Calculated properties

| Crystal | System | Theory | Lowest optical phonon at the zone centre (negative if imaginary) [cm⁻¹] |
|---|---|---|---|
| NiAs-type MnSe | under biaxial strain of +2% in the (0001) plane | PET-OMat-S (machine-learned potential) | 118.9 |